Simulation summary

Calculations on Pd₂Ni₃GeSi₃ (Amm2) with DFT (r2SCAN) yield a distance from Ge to its farthest first-shell neighbor of 2.790 Å.